Crystal	Space group	Case	Method	Remark	Result
SrAgScS<sub>3</sub>	P2<sub>1</sub>/m	-	r2SCAN	-	m<sub>h</sub>* (∥ b) 0.37 m_e; hole eff. mass (6° from bc-plane normal) 1.8 m_e; m<sub>h</sub> at 6° to [001] 4.8 m_e
ordered Mg<sub>0.5</sub>Zn<sub>0.5</sub>	Pm-3m	-	r2SCAN	-	CIELAB lightness 92; redness (a*) 9; yellowness (b*) 1; CIE 1976 a,b chroma 10
tetragonal CuAlSe<sub>2</sub>(103) deposited on tetragonal AgGaS<sub>2</sub>(103), fit 2	-	-	r2SCAN+rVV10 with dielectric-dependent hybrid r2SCAN band edges	not checked against measurements	valence band lineup (CuAlSe<sub>2</sub> measured from AgGaS<sub>2</sub>) 0.67 eV; conduction band lineup (CuAlSe<sub>2</sub> measured from AgGaS<sub>2</sub>) 0.58 eV
CsKEu2Sb2	P4mm	121Sb Mössbauer effect	r2SCAN+rVV10	-	site-averaged isomer shift δ<sub>IS</sub> (rel. to InSb) 1.18 mm/s
BaCu<sub>2</sub>SnS<sub>4</sub>	P3<sub>1</sub>21	300 K	r2SCAN	-	heat-carrier mean free path (median) 68 nm; median v<sub>g</sub> of heat-carrying phonons 2.2 km/s; median relaxation time τ of the heat carriers 21 ps
Zr<sub>4</sub>BS<sub>3</sub>	Cmmm	-	r2SCAN	-	unscreened free-electron (Drude) plasma energy 3.75 eV; minimum unscreened ħω_p over polarizations 2.64 eV; energy of the lowest-lying plasmon 19.88 eV; localized surface plasmon resonance quality factor −ε<sub>1</sub>/ε<sub>2</sub> at 633 nm 0.13; α<sub>s</sub> (opaque sample) 47 %; light transmittance τ<sub>v</sub> of a 10 nm layer 36 %
HfZrSnC	P63mc	-	r2SCAN	-	G 89.8 GPa; Young's modulus of elasticity 222 GPa; transverse contraction ratio 0.24; theoretical density 9.39 g/cm3; bulk modulus (K) 142 GPa; universal anisotropy index (5G_V/G<sub>R</sub> + K<sub>V</sub>/K<sub>R</sub> − 6) 0.07
BiScTe<sub>3</sub>	R3m	-	rev-vdW-DF2	-	theoretical density 6.60 g/cm3; ΔE vs. competing phases 24 meV atom⁻¹
Ba<sub>2</sub>Sb<sub>2</sub>O<sub>7</sub>	Imma	-	r2SCAN+rVV10	-	E<sub>f</sub> -2.3 eV atom⁻¹
Sr<sub>2</sub>LaMoO<sub>6</sub>	C2/m	-	r2SCAN+U	-	mean Mo spin moment together with the spin it induces in its surroundings 1 μB
Li<sub>3</sub>NbO<sub>4</sub>	I-43m	-	r2SCAN	-	theoretical density 3.99 g/cm3; ΔE vs. competing phases -35 meV atom⁻¹; E<sub>coh</sub> 5.44 eV atom⁻¹
Ba<sub>2</sub>BeZrS<sub>5</sub>	Cmc2<sub>1</sub>	-	r2SCAN+rVV10	-	average Bader volume of Ba 25.3 Å3; average Bader volume of Be 2.3 Å3; average Bader volume of Zr 12.7 Å3; average Bader volume of S 30.3 Å3
Ta<sub>0.75</sub>W<sub>0.25</sub>Se<sub>2</sub>	P6<sub>3</sub>/mmc	randomly substituted solid solution	r2SCAN+rVV10	-	average sphere-integrated spin moment magnitude per Ta atom 0.15 μB; average sphere-integrated spin moment magnitude per W atom 0.08 μB
HfNbN<sub>2</sub>	Pmmn	-	r2SCAN+SOC	doubtful: it includes the strain energy of another functional's geometry	E<sub>f</sub> -1.5 eV atom⁻¹
SrAgSF	P4/nmm	-	r2SCAN	-	energy spacing of the two uppermost valence bands 0.00 eV
CsRbTlSb(010) surface	Imm2	film thickness 6.2 Å	TM	doubtful: it includes the strain energy of another functional's geometry	surface energy γ 0.2 J m-2
Na<sub>2</sub>MgSiO<sub>4</sub>	Pc	-	r2SCAN	-	elastic constant C<sub>11</sub> 127 GPa; elastic constant C<sub>12</sub> 35.3 GPa; elastic constant C<sub>13</sub> 62.2 GPa; elastic constant C<sub>22</sub> 126 GPa; elastic constant C<sub>23</sub> 76.3 GPa; elastic constant C<sub>33</sub> 127 GPa
ZrAg<sub>2</sub>	I4/mmm	-	r2SCAN	-	atomic volume 19 Å3/atom
AgCu2AsS4	I-42m	holes	HSE06 with spin–orbit coupling	-	600 K Seebeck coefficient when doped to 1e+18 carriers per cubic centimeter 630 μV/K; 600 K Seebeck coefficient when doped to 1e+19 carriers per cubic centimeter 434 μV/K; 600 K Seebeck coefficient when doped to 1e+20 carriers per cubic centimeter 256 μV/K; 600 K Seebeck coefficient when doped to 1e+21 carriers per cubic centimeter 120 μV/K
La<sub>4</sub>Ge<sub>2</sub>Sb	I-42d	-	r2SCAN	-	Weiss constant θ 35 K
HfO<sub>2</sub> with a BiTl overlayer	-	-	r2SCAN	a learned potential made the glass; this method failed a lab check: effective work function on HfO₂	eWF 3.951 eV
ScHfZr<sub>2</sub>N	P4/mmm	-	r2SCAN	-	bulk elastic modulus 131 GPa
AuHg<sub>2</sub>(310) surface	I4/mcm	-	r2SCAN	-	workfunction 4.4 eV
VCoSi	P6<sub>3</sub>/mmc	-	HSE06	-	calculated band gap E<sub>g</sub> 0.0 eV